Calculated properties

According to r²SCAN+rVV10 with HSE06 band edges, the TaN (100)–BiOBr monolayer interface (remark: this method failed a lab check: a barrier's change between two contacts, against spectra) has a hole barrier of 3.90 eV.
At the r²SCAN level, Sr3Pd2Al3 (#62) shows a mean Bader basin volume (Sr) of 21.0 Å³, a mean Bader basin volume (Pd) of 35.2 Å³ and a mean Bader basin volume (Al) of 23.9 Å³.
According to HSE, BaSrNBr (#166) has a calculated least direct gap of 2.38 eV and a calculated band gap with spin-orbit coupling of 2.37 eV.
At the r²SCAN+U level, Ba2CoSi2O7 (P-421m) shows a rms displacement along one axis at 0 K (Ba) of 0.037 Å, a rms displacement along one axis at 0 K (Co) of 0.043 Å, a rms displacement along one axis at 0 K (Si) of 0.042 Å and a rms displacement along one axis at 0 K (O) of 0.060 Å.
At the r²SCAN level, Fe3Ni8 (#12) shows a formation energy of -0.10 eV/atom.
At the r²SCAN with HSE06 band edges level, oxygen at the arsenic position (OAs) in FeAs2 (iron diarsenide) (#58) shows an emission width at 300 K (hole capture at charge 0) of 0.26 eV.
At the LAK level, RaTe2 (#15) (remark: doubtful: it includes the strain energy of another functional's geometry) shows a formation energy of -1.25 eV/atom.
At the r²SCAN level, Au4Sn3Bi (#65) shows a unscreened plasma energy of free electrons of 8.61 eV, a least unscreened plasma energy over polarisations of 8.47 eV, a lowest plasmon of 10.01 eV, a plasmonic quality −ε1/ε2 at 633 nm of 1.2, a sunlight absorbed by an opaque piece of 14 % and a daylight through a 10 nm film of 15 %.